AlGaP2O8 in Cm (in the unit cell of AlGaV2O8) was studied in r2SCAN+D3(BJ), where its ε_∞ (isotropic average) equals 3.541 and its static refractive index n(0) averaged over directions equals 1.882.
Within PBEsol, Mg3Zn2Se2Te3 in R3m (remark: doubtful) is found to have an ε_∞ (isotropic average) of 6.580 and a static refractive index n(0) averaged over directions of 2.565.
Ag2CdSiS4 in I-42m was studied in PBEsol (remark: doubtful), where its ε_∞ (isotropic average) equals 6.997 and its static refractive index n(0) averaged over directions equals 2.645.
Within PBEsol, Lu2TaNbO8 in I-4 is found to have an ε_∞ (isotropic average) of 4.921, a static refractive index n(0) averaged over directions of 2.218 and a double refraction (n_e − n_o) of -0.068.
Ag2ScAlO4 in P-3m1 (superlattice period 1 + 1) was studied in PBEsol, where its ε_∞ (isotropic average) equals 6.058, its direction-averaged lattice contribution to the thermal conductivity at 300 K equals 18.60 W m-1 K-1, its phonon thermal conductivity κ_ph in the plane normal to c at 300 K equals 16.91 W m-1 K-1, its isotopically pure lattice thermal conductivity κ_pure at 300 K, averaged over x, y and z equals 18.72 W m-1 K-1 and its static refractive index n(0) averaged over directions equals 2.461.
CuInSiTe4 in I-4 was studied in PBEsol (remark: doubtful), where its ε_∞ (isotropic average) equals 11.91 and its static refractive index n(0) averaged over directions equals 3.452.
KRhS2 in R3m was studied in PBEsol (remark: doubtful), where its ε_∞ (isotropic average) equals 10.04 and its static refractive index n(0) averaged over directions equals 3.169.
Within r2SCAN+D3(BJ), BaSr3I4Br4 in Pm is found to have an ε_∞ (isotropic average) of 3.845 and a static refractive index n(0) averaged over directions of 1.961.
Zn4SiGe3N8 in P1 was studied in PBEsol, where its ε_∞ (isotropic average) equals 5.789 and its static refractive index n(0) averaged over directions equals 2.406.
Within r2SCAN+D3(BJ)-ATM, Sr2Mg3O5 in Immm ([001] axis strained uniaxially by +0.8%) is found to have an ε_∞ (isotropic average) of 3.435 and a static refractive index n(0) averaged over directions of 1.853.
Within HLE16, Na2GeBr2Cl2 in Cmmm ([010] axis strained uniaxially by +1%) (remark: doubtful) is found to have an ε_∞ (isotropic average) of 2.942 and a static refractive index n(0) averaged over directions of 1.715.
Within PBEsol, YSc5WO12 in P1 is found to have an ε_∞ (isotropic average) of 5.158 and a static refractive index n(0) averaged over directions of 2.271.